First-principles data

Formula & Symmetry & Method & net magnetization [μB per atom] \\
\hline
4H-NbSe$_{2}$ & No. 187 & r2SCAN+rVV10 & 0.02 \\